| Compound | Space group | Case | Functional | Result |
|---|---|---|---|---|
| beta-calcium metasilicate | No. 2 | calcium monovacancy (VCa), site multiplicity 2, Wyckoff letter i, coordinates 0.03, 0.25, 0.01 | r2SCAN with HSE06 band edges | transition level ε(1-/2-) measured from the VBM 2.68 eV; transition level ε(1-/2-) measured down from the CBM 3.99 eV |
| tetragonal zircon bismuth vanadate | No. 141 | native bismuth interstitial (Bi_i) | HSE06 | transition level ε(3+/2+) measured from the VBM 2.81 eV; transition level ε(3+/2+) measured down from the CBM 0.93 eV |
| InAl3N4 | No. 8 | indium monovacancy (VIn) | r2SCAN with HSE06 band edges | transition level ε(3+/2+) measured from the VBM 0.58 eV; transition level ε(3+/2+) measured down from the CBM 2.92 eV; transition level ε(0/1-) measured from the VBM 1.72 eV; transition level ε(0/1-) measured down from the CBM 1.79 eV; transition level ε(2-/3-) measured from the VBM 2.99 eV; transition level ε(2-/3-) measured down from the CBM 0.52 eV |
| C12H12CdCl2N2O2 | No. 2 | carbon monovacancy (VC), site multiplicity 2, Wyckoff letter i, coordinates 0.41, 0.83, 0.52 | HSE06 | transition level ε(1+/0) measured from the VBM 0.14 eV; transition level ε(1+/0) measured down from the CBM 3.51 eV |